Calculated properties

Ti4CN3 (space group Pmmm) | r²SCAN | volume of the conventional unit cell (8 atoms): 77.39 Å³
tetragonal Hf₂Co (space group I4/mcm, no. 140) | HSE | volume of the conventional unit cell: 215.2 Å³ | number of atoms in the cell: 12
tetragonal Be₂SnSiP₄ (space group I4̄, no. 82) | PET-OMAD-S (machine-learned potential) | volume of the conventional unit cell: 287.4 Å³ | number of formula units Z: 2
trigonal CsCaAu₂As₂ (space group P3̄m1, no. 164) | r²SCAN | volume of the conventional unit cell (6 atoms): 164.3 Å³
FeCoPdNi (space group Pmm2) | EAM (force field) | volume of the conventional unit cell: 147.3 Å³ | number of formula units Z: 3
rhombohedral TeS₂ (space group R3̄m, no. 166) | r2SCAN+rVV10 | volume of the conventional unit cell (hexagonal axes): 224.5 Å³ | number of formula units Z: 3 | volume per atom: 24.94 Å³
Si | LDA | volume of the conventional unit cell (8 atoms): 158.6 Å³
trigonal GaPSiS (space group P3m1, no. 156) | PBEsol+D3(BJ) | volume of the conventional unit cell (4 atoms): 79.43 Å³